Q: What does HSE06 give for the sulfur–potassium complex (S<sub>O</sub>–K<sub>i</sub>) in α-quartz silica in P3<sub>2</sub>21, #154 (remark: the host may rearrange around S_O–K_i(-1); the host may rearrange around K_i(-1))?
A: The E<sub>bind</sub> (Fermi energy at the conduction band edge, energy cost of separating the pair) is 0.67 eV.

Task: estimate the PBE0 result for the nitrogen–hydrogen complex (N<sub>O</sub>–H<sub>i</sub>) in baddeleyite (zirconium dioxide).
Answer: E<sub>bind</sub> (N<sub>O</sub><sup>+1</sup> + H<sub>i</sub><sup>+1</sup> → (N<sub>O</sub>–H<sub>i</sub>)<sup>+2</sup>, energy cost of separating the pair) 0.75 eV, E<sub>bind</sub> (N<sub>O</sub><sup>-1</sup> + H<sub>i</sub><sup>+1</sup> → (N<sub>O</sub>–H<sub>i</sub>)<sup>0</sup>, energy cost of separating the pair) 0.79 eV and E<sub>bind</sub> (N<sub>O</sub><sup>-1</sup> + H<sub>i</sub><sup>-1</sup> → (N<sub>O</sub>–H<sub>i</sub>)<sup>-2</sup>, energy cost of separating the pair) -0.16 eV

Q: What does r2SCAN give for the aluminum–gallium complex (AlZr–GaHf) in HZO in Pc, #7 (ordered alloy) (remark: some electrons of Al_Zr–Ga_Hf(-4) may be the host's own; the host may rearrange around Al_Zr–Ga_Hf(-4); some electrons of Ga_Hf(-3) may be the host's own; the host may rearrange around Ga_Hf(-3))?
A: The E<sub>bind</sub> (Al<sub>Zr</sub><sup>-1</sup> + Ga<sub>Hf</sub><sup>-3</sup> → (Al<sub>Zr</sub>–Ga<sub>Hf</sub>)<sup>-4</sup>, energy cost of separating the pair) is -0.12 eV.

Task: estimate the PBE0 result for the zinc–lithium complex (Zn<sub>Ga</sub>–Li<sub>i</sub>) in β-gallium(III) oxide.
Answer: E<sub>bind</sub> (Zn<sub>Ga</sub><sup>+1</sup> + Li<sub>i</sub><sup>+1</sup> → (Zn<sub>Ga</sub>–Li<sub>i</sub>)<sup>+2</sup>, energy cost of separating the pair) 0.00 eV, E<sub>bind</sub> (Zn<sub>Ga</sub><sup>0</sup> + Li<sub>i</sub><sup>+1</sup> → (Zn<sub>Ga</sub>–Li<sub>i</sub>)<sup>+1</sup>, energy cost of separating the pair) 0.28 eV and E<sub>bind</sub> (Zn<sub>Ga</sub><sup>-1</sup> + Li<sub>i</sub><sup>+1</sup> → (Zn<sub>Ga</sub>–Li<sub>i</sub>)<sup>0</sup>, energy cost of separating the pair) 0.75 eV